With DFT-r2SCAN, we obtain for La₂Ir₃CuSi₄ in P-4m2, tetragonal a reflectance at a wavelength of 450 nm of 37 %, a reflectance at a wavelength of 550 nm of 51 %, a reflectance at a wavelength of 633 nm of 55 % and a reflectance at a wavelength of 650 nm of 57 %.

With DFT-r2SCAN, we obtain for Pd8Au2As in P4/mmm a reflectance at a wavelength of 450 nm of 56 %, a reflectance at a wavelength of 550 nm of 61 %, a reflectance at a wavelength of 633 nm of 60 % and a reflectance at a wavelength of 650 nm of 60 %.

Calculations on Y₃MgCu₄ in R-3m, rhombohedral with DFT-r2SCAN yield a reflectance at a wavelength of 450 nm of 34 %, a reflectance at a wavelength of 550 nm of 51 %, a reflectance at a wavelength of 633 nm of 49 % and a reflectance at a wavelength of 650 nm of 48 %.

Calculations on Ca3Pd12Bi in P4/mmm with DFT-r2SCAN yield a reflectance at a wavelength of 450 nm of 52 %, a reflectance at a wavelength of 550 nm of 55 %, a reflectance at a wavelength of 633 nm of 57 % and a reflectance at a wavelength of 650 nm of 57 %.

Calculations on Mg5RhCu in Cmcm with DFT-r2SCAN yield a reflectance at a wavelength of 450 nm of 64 %, a reflectance at a wavelength of 550 nm of 59 %, a reflectance at a wavelength of 633 nm of 65 % and a reflectance at a wavelength of 650 nm of 66 %.

With DFT-r2SCAN, we obtain for Ta₆CN in P-31c, trigonal a reflectance at a wavelength of 450 nm of 54 %, a reflectance at a wavelength of 550 nm of 53 %, a reflectance at a wavelength of 633 nm of 53 % and a reflectance at a wavelength of 650 nm of 53 %.

Calculations on Ti₄CN₃ in R-3m, rhombohedral with DFT-r2SCAN yield a reflectance at a wavelength of 450 nm of 27 %, a reflectance at a wavelength of 550 nm of 27 %, a reflectance at a wavelength of 633 nm of 46 % and a reflectance at a wavelength of 650 nm of 54 %.

With DFT-r2SCAN, we obtain for Mg₂RhAu₆ in C2/m, monoclinic a reflectance at a wavelength of 450 nm of 58 %, a reflectance at a wavelength of 550 nm of 64 %, a reflectance at a wavelength of 633 nm of 64 % and a reflectance at a wavelength of 650 nm of 64 %.

Calculations on BaZnSn in P6₃/mmc, hexagonal with DFT-r2SCAN yield a reflectance at a wavelength of 450 nm of 41 %, a reflectance at a wavelength of 550 nm of 34 %, a reflectance at a wavelength of 633 nm of 47 % and a reflectance at a wavelength of 650 nm of 49 %.

With DFT-r2SCAN, we obtain for HfZrGe in P-62m a reflectance at a wavelength of 450 nm of 38 %, a reflectance at a wavelength of 550 nm of 62 %, a reflectance at a wavelength of 633 nm of 59 % and a reflectance at a wavelength of 650 nm of 59 %.

Calculations on ScCu₂Zn₉ in I4₁/amd, tetragonal with DFT-r2SCAN yield a reflectance at a wavelength of 450 nm of 61 %, a reflectance at a wavelength of 550 nm of 58 %, a reflectance at a wavelength of 633 nm of 62 % and a reflectance at a wavelength of 650 nm of 62 %.

With DFT-r2SCAN, we obtain for Sr₂Mg₆Zn₃ in P-62m, hexagonal a reflectance at a wavelength of 450 nm of 63 %, a reflectance at a wavelength of 550 nm of 71 %, a reflectance at a wavelength of 633 nm of 83 % and a reflectance at a wavelength of 650 nm of 84 %.

With DFT-r2SCAN, we obtain for Ru3AuAl4 in Pmmm a reflectance at a wavelength of 450 nm of 46 %, a reflectance at a wavelength of 550 nm of 47 %, a reflectance at a wavelength of 633 nm of 45 % and a reflectance at a wavelength of 650 nm of 44 %.

Calculations on Sc₄NIBr₄ in C2/m, monoclinic with r²SCAN+rVV10 yield a reflectance at a wavelength of 450 nm of 23 %, a reflectance at a wavelength of 550 nm of 27 %, a reflectance at a wavelength of 633 nm of 34 % and a reflectance at a wavelength of 650 nm of 33 %.

With DFT-r2SCAN, we obtain for LaCuAg in C2/m, monoclinic a reflectance at a wavelength of 450 nm of 44 %, a reflectance at a wavelength of 550 nm of 53 %, a reflectance at a wavelength of 633 nm of 58 % and a reflectance at a wavelength of 650 nm of 58 %.

With DFT-r2SCAN, we obtain for Pd₁₂CuIn₃ in P4/mmm, tetragonal a reflectance at a wavelength of 450 nm of 58 %, a reflectance at a wavelength of 550 nm of 61 %, a reflectance at a wavelength of 633 nm of 63 % and a reflectance at a wavelength of 650 nm of 63 %.